Simulation summary

Calculations on SrMgFe(PO$_{4}$)$_{2}$ [#2] with r²SCAN+U yield a shear modulus of 41.5 GPa, a Young's modulus E of 108 GPa, a Poisson's ratio of 0.30, a volumetric mass density of 3.84 g/cc, a K of 86.4 GPa and a universal elastic anisotropy (A$_{U}$) of 0.72.
Calculations on Ba4SnAs4 [P42/nmc] with r²SCAN+rVV10 yield a shear modulus of 19.3 GPa, a Young's modulus E of 49.7 GPa, a Poisson's ratio of 0.29, a volumetric mass density of 5.10 g/cc, a K of 39.6 GPa and a universal elastic anisotropy (A$_{U}$) of 0.35.